{"compound": "orthorhombic La2InGe2", "space_group": "Pbam", "method": "r2SCAN", "volume per atom [Å3/atom]": 26.6}
{"compound": "tetragonal TiSn2O4", "space_group": "P4_2/mbc", "method": "r2SCAN", "volume per atom [Å3/atom]": 15.4}
{"compound": "a-As29In17Se54", "method": "r²SCAN+rVV10", "remark": "a learned potential made the glass", "constant-volume specific heat (harmonic approximation, 100 K) [J/g·K]": 0.213, "constant-volume specific heat (harmonic approximation, 150 K) [J/g·K]": 0.252, "constant-volume specific heat (harmonic approximation, 200 K) [J/g·K]": 0.270, "constant-volume specific heat (harmonic approximation, 250 K) [J/g·K]": 0.279, "constant-volume specific heat (harmonic approximation, 300 K) [J/g·K]": 0.284, "constant-volume specific heat (harmonic approximation, 400 K) [J/g·K]": 0.290}
{"compound": "tetragonal ZrRh4Zn2Sn", "space_group": "P4/mmm", "method": "r2SCAN", "resistivity × MFP, worst axis [×10⁻¹⁶ Ω m²]": 35.7}
{"compound": "trigonal Rb3HgNp2O9", "space_group": "P-3m1", "method": "HSE06", "calculated Eg^dir [eV]": 2.47}
{"compound": "monoclinic Sr6Y2Al4O15", "space_group": "C2", "system": "La atom occupying a Sr lattice site (La_Sr), site 2b, x/a = 0, y/b = 0.94, z/c = 0.5", "method": "r²SCAN with HSE06 band edges", "remark": "further charges may be stable", "N_unpaired (q = +1)": 0.00, "N_unpaired (q = 0)": 1}
{"compound": "cubic CrFe4Pd", "space_group": "F-43m", "method": "r2SCAN", "main component Vzz of the EFG tensor at Cr [×10²¹ V/m²]": 0.00, "main component Vzz of the EFG tensor at Fe [×10²¹ V/m²]": -9.99, "asymmetry parameter η of the Fe EFG tensor": 0.00, "main component Vzz of the EFG tensor at Pd [×10²¹ V/m²]": 0.00}
{"compound": "rhombohedral Ce4Fe3B6", "space_group": "R-3m", "method": "r2SCAN", "maximum sphere-projected spin moment [μ_B]": 3.13}